{"formula": "O5 S1 Zr1", "sg": "#63", "xc": "r2SCAN+D4", "magnetic moment [μB/formula unit]": 0.00}
{"formula": "NaGe2N3", "sg": "Cmc21", "xc": "DFT-r2SCAN", "magnetic moment [μB/formula unit]": 0.00}
{"formula": "Ca2 Na1 O6 Pu1", "sg": "#14", "xc": "DFT-r2SCAN", "magnetic moment [μB/formula unit]": 1.0}
{"formula": "B3 C2 Er2", "sg": "#65", "xc": "DFT-HSE06", "remark": "another spin order may be lower", "magnetic moment [μB/formula unit]": 6.20}
{"formula": "Pm4 Si3", "sg": "#220", "xc": "DFT-r2SCAN", "remark": "4f moments left out", "magnetic moment [μB/formula unit]": 0.00}
{"formula": "Al2 Cu3 Ru3", "sg": "#166", "xc": "DFT-r2SCAN", "remark": "another spin order may be lower", "magnetic moment [μB/formula unit]": 2.98}
{"formula": "K1 Pd1 S2", "sg": "#10", "xc": "r2SCAN+rVV10", "magnetic moment [μB/formula unit]": 0.00}
{"formula": "Cr4 In1 Ni1 Se8", "sg": "#216", "xc": "DFT (LDA)", "remark": "doubtful; other calculations of this phase find no net moment", "magnetic moment [μB/formula unit]": 10.87}
{"formula": "Ga1 Li1 Mg1 Pt1", "sg": "#164", "xc": "r2SCAN+rVV10", "magnetic moment [μB/formula unit]": 0.00}
{"formula": "B6 Cr1 W1", "sg": "#160", "xc": "DFT-r2SCAN", "remark": "the magnetic order is undecided", "magnetic moment [μB/formula unit]": 0.11}
{"formula": "Ca3Mn2Ge3O12", "sg": "I41/a", "xc": "r2SCAN+U", "magnetic moment [μB/formula unit]": 0.00}
{"formula": "Lu2Ni12As7", "sg": "P-6", "xc": "DFT-PBE", "magnetic moment [μB/formula unit]": 0.00}
{"formula": "N2 O5 Zr1", "sg": "#11", "xc": "r2SCAN+rVV10", "magnetic moment [μB/formula unit]": 0.00}
{"formula": "B1 P1", "sg": "#136", "xc": "DFT-r2SCAN", "magnetic moment [μB/formula unit]": 0.00}
{"formula": "Ge1 O8 Si1 U2", "sg": "#82", "xc": "DFT-HSE06", "remark": "another spin order may be lower", "magnetic moment [μB/formula unit]": 4.00}
{"formula": "Np1 O1 Se1", "sg": "#129", "xc": "DFT-HSE06", "magnetic moment [μB/formula unit]": 3.01}
{"formula": "B1 C4 Li1 N4", "sg": "#215", "xc": "DFT-HSE06", "magnetic moment [μB/formula unit]": 0.00}
{"formula": "baddeleyite TiO2", "xc": "r2SCAN+rVV10", "magnetic moment [μB/formula unit]": 0.00}
{"formula": "Bi1 O6 Rh1 W1", "sg": "#143", "xc": "DFT-r2SCAN", "magnetic moment [μB/formula unit]": 0.00}
{"formula": "VHfS4", "sg": "P-6m2", "xc": "MS-B86bl", "remark": "another spin order may be lower", "magnetic moment [μB/formula unit]": 1.00}
{"formula": "Gd1 La1 Mo1 O6", "sg": "#21", "xc": "DFT-r2SCAN", "magnetic moment [μB/formula unit]": 0.00}
{"formula": "Ba1 I6 Mg1 Na2", "sg": "#7", "xc": "DFT-r2SCAN", "magnetic moment [μB/formula unit]": 0.00}
{"formula": "SrSi2O2N2", "sg": "P21", "xc": "DFT-PBE", "magnetic moment [μB/formula unit]": 0.00}
{"formula": "Be3 Si3 Ti4", "sg": "#38", "xc": "DFT-r2SCAN", "magnetic moment [μB/formula unit]": 0.00}
{"formula": "Cr1 Mo1 Pt8", "sg": "#83", "xc": "BEEF-vdW", "remark": "doubtful: the cell isn't fully relaxed; another spin order may be lower", "magnetic moment [μB/formula unit]": 1.99}
{"formula": "LiOsAlSi", "sg": "F-43m", "xc": "DFT-PBE", "magnetic moment [μB/formula unit]": 0.00}
{"formula": "Ge1 Mn1 N3 Zr1", "sg": "#129", "xc": "DFT-r2SCAN", "magnetic moment [μB/formula unit]": 0.00}
{"formula": "USnS", "sg": "P4/nmm", "xc": "HSEsol", "remark": "another spin order may be lower", "magnetic moment [μB/formula unit]": 2.23}
{"formula": "Au1 Cu1 Ti2", "sg": "#129", "xc": "DFT-r2SCAN", "magnetic moment [μB/formula unit]": 0.00}
{"formula": "Co2VGa", "sg": "Fm-3m", "xc": "DFT-r2SCAN", "magnetic moment [μB/formula unit]": 2.0}
{"formula": "Co2 Cu1", "sg": "#164", "xc": "DFT-r2SCAN", "remark": "other calculations of this phase find no net moment", "magnetic moment [μB/formula unit]": 3.53}
{"formula": "Mo1 O3 Sn1", "sg": "#148", "xc": "DFT-r2SCAN", "magnetic moment [μB/formula unit]": 0.00}